First-principles data

We ran AM05 on Sr2CdSb2 (space group Cmc2_1) (+1% axial strain along [001] at fixed cross-section) and found that its theoretical electronic band gap is 0.63 eV.
We ran PBEsol on Mn4Ir7Ge6 (space group Im-3m) and found that its bulk elastic modulus is 201 GPa.
When Ca3In2Si3O12 (space group Ia-3d) is calculated with r2SCAN with HSE06 band edges, the p-type doping limit above the VBM is 1.21 eV and the n-type doping limit below the CBM is 0.87 eV.
We ran HSE06 on the (001) surface plane of V2MoGe6 (space group C222) (film 6.6 angstroms in thickness) (remark: doubtful: it includes the strain energy of another functional's geometry) and found that its surface formation energy is 1.29 J m⁻².
When Hf2NbGe2 (space group P4/mbm) is calculated with r2SCAN, the bandgap calculated with spin–orbit coupling (SOC) is 0.00 eV.
When Ti2TaN3 (space group Immm) is calculated with r2SCAN, the enthalpy of formation is -1.66 eV atom⁻¹.
When Ba3SiO (space group Pnma) is calculated with r2SCAN+rVV10, the elastic compliance S11 at 0 K is 19.3 1/TPa, the elastic compliance S22 at 0 K is 16.9 1/TPa, the elastic compliance S33 at 0 K is 18.4 1/TPa, the elastic compliance S12 at 0 K is -3.74 1/TPa, the elastic compliance S13 at 0 K is -6.43 1/TPa and the elastic compliance S23 at 0 K is -5.19 1/TPa.
We ran r2SCAN with HSE06 band edges on the interface between V2B3 and β-Ga2O3(010) (remark: this method failed its lab check) and found that its n-type barrier height is 0.43 eV and its p-type barrier height is 3.75 eV.
We ran r2SCAN on CeAcB12 (space group P4/mmm) and found that its plasma frequency ω_p is 4.41 eV, its RMS Fermi velocity is 6.87 ×10⁵ m/s, its electrical resistivity times electron MFP is 18.3 ×10⁻¹⁶ Ω m², its min. plasma freq. is 4.40 eV, its largest intraband plasma frequency is 4.41 eV and its resistivity–mean free path product along the best axis is 17.8 ×10⁻¹⁶ Ω m².
We ran HSE06 on NiCu (space group Pm-3m) and found that its V/N is 11.5 Å3/atom.
When Cu2ZrSn2S5 (space group C2/m) is calculated with r2SCAN, the shortest Cu–S distance is 2.24 Å, the shortest Zr–S distance is 2.60 Å and the shortest Sn–S distance is 2.82 Å.
We ran r2SCAN on Ga4As3P (space group P-43m) and found that its temperature coefficient of the conduction band edge at 300 K (fixed lattice) is -0.14 meV/K, its zero-point renormalization of the conduction band minimum at fixed lattice parameters is -18 meV and its electron–phonon renormalisation of the conduction band minimum at 300 K with fixed lattice parameters is -50 meV.
When Sr4Cu3Zn (space group Pmm2) is calculated with r2SCAN, the DOS at E_F is 0.60 per eV per atom.
When NaGdTe4 (space group P4/nbm) is calculated with r2SCAN+rVV10, the magnetization M is 0.00 μB/atom.
We ran r2SCAN on Ti6BAs2 (space group P-62m) and found that its L* value is 77, its CIELAB a* (+ red, − green) is 5, its CIE 1976 b* coordinate is 10 and its CIE 1976 a,b chroma is 11.
When ZnFeSiO4 (space group Cmcm) is calculated with r2SCAN+U, the max. atomic-sphere spin moment m_s is 3.47 Bohr magnetons, the mean spin-splitting energy over the uppermost 1 eV of the occupied bands is 0.003 eV, the avg. spin splitting (CBM to CBM + 1 eV) is 0.005 eV and the energy of the lowest competing magnetic order relative to the lowest altermagnetic order is 0.1 meV per magnetic atom.
When NaAgSnTe2 (space group P4/nmm) is calculated with r2SCAN+rVV10, the V/N is 28.0 Å3/atom.
When BaSrGa2Si2 (space group P63/mmc) is calculated with r2SCAN, the Ba 5p PDOS per atom integrated over occupied states is 6.0, the occupied Ba 5p band center relative to the Fermi level is -13.84 eV, the Ga 4s PDOS per atom integrated over occupied states is 1.1, the occupied Ga 4s band center relative to the Fermi level is -7.53 eV, the Ga 4p PDOS per atom integrated over occupied states is 2.7 and the occupied Ga 4p band center relative to the Fermi level is -3.22 eV.
When Mg4ZrAg (space group P4/mmm) is calculated with MACE-MPA-0 (machine-learned potential) (remark: without LO-TO splitting), the ω_max(Γ) is 221 cm^-1.
We ran r2SCAN shifted to the HSE06 gap on Ag2TeO5 (space group Cc) and found that its long-wavelength index of refraction is 2.96, its high-frequency dielectric constant ε_∞ is 8.74, its index of refraction at 589 nm is 2.29, its birefringence in the long-wavelength limit is 1.112, its birefringence at 589 nm is 1.131 and its absorption threshold for vertical transitions at α = 1 μm⁻¹ is 1.30 eV.
When Ruddlesden-Popper Sr3Fe2O6 (absolute temperature 600 K) is calculated with r2SCAN+U, the lattice thermal conductivity is 2.7 W/m·K, the k_L (no isotope scattering) is 2.7 W/m·K, the κ_ph with boundary scattering for 100 nm grains is 2.3 W/m·K, the lattice heat diffusivity is 0.94 mm²/s, the constant-volume heat capacity is 2.85 MJ/(m³ K) and the heat-capacity-weighted relative anharmonic linewidth (% of phonon frequency) is 6.6.
We ran r2SCAN+rVV10 on NiSi2(110) on top of InGaSb2(100) [zincblende (110)] and found that its shortest distance across the interface is 2.60 Å and its interface dipole barrier is 0.46 eV.
We ran r2SCAN+rVV10 on AgCl(100) on top of Sr3Ti2O7(001) and found that its W_sep is 1.08 J m⁻², its shortest distance across the interface is 2.37 Å and its interface dipole barrier is 2.12 eV.
We ran LDA on an aluminum-for-tin substitution in Ti5Ga2Sn (space group Fmmm) (1/4 substitution) and found that its density of states N(E) averaged over approximately E_F ± 0.4 eV is 1.276 states/eV per atom.